## TaSe₅ (Cmcm, no. 63)
r²SCAN+rVV10 results
computed layer band gap: 0.00 eV

## CdTe
DD-RSH-CAM with spin-orbit coupling results
computed excess of the least direct gap over the band gap by DD-RSH-CAM: 0.00 eV

## PdGaSn (F4̄3m, no. 216)
DFT (r2SCAN) results
states at the Fermi level per eV per atom of its element (Pd 4d): 0.16
states at the Fermi level per eV per atom of its element (Ga 4s): 0.081
states at the Fermi level per eV per atom of its element (Ga 4p): 0.28
states at the Fermi level per eV per atom of its element (Sn 5s): 0.065
states at the Fermi level per eV per atom of its element (Sn 5p): 0.34

## Cu₂AlBSe₄ (I4̄, no. 82)
DFT (r2SCAN) results
field gradient Vzz (Al): -0.48 ×10²¹ V/m²
field gradient's asymmetry (Al): 0.00
quadrupole coupling size (Al): 1.69 MHz
highest NQR line (Al): 0.506 MHz
field gradient Vzz (B): -0.019 ×10²¹ V/m²
field gradient's asymmetry (B): 0.00

## KBaY(BO₃)₂ (R3m, no. 160)
r²SCAN+SOC results
valence spin splitting: 0.00 meV
conduction spin splitting: 0.00 meV

## Mg6Ni3Fe2O12 (C2)
r²SCAN+U results
bulk modulus: 169 GPa

## Y₅PtBi₂ (Pnma, no. 62), (010)-oriented surface, top layer Bi, then Y
r²SCAN+rVV10 results
outer atoms move out from slab middle (Bi): 0.01 Å

## Rb₂S₃ (100) [Cmc2₁]/CuGaS₂ (110) [I4̄2d]
r²SCAN+rVV10 results
work of separation: 0.774 J/m²
shortest distance across: 2.34 Å
interface dipole: -1.32 eV

## W₄Ni₅Pt₃ (P2, no. 3)
DFT (r2SCAN) results
net magnetic moment: 0.0 μB per atom

## Tl4YCl7 (C2/m)
r²SCAN+rVV10 results
computed least direct gap with spin-orbit coupling: 3.37 eV

## Cr(O₂)F₄ (P1̄, no. 2)
r²SCAN+rVV10 results
formation energy: -1.9 eV per atom

## ZnO (F-43m)
an estimate of the branch point (r²SCAN) results
height of the branch point above the valence-band top: 2.30 eV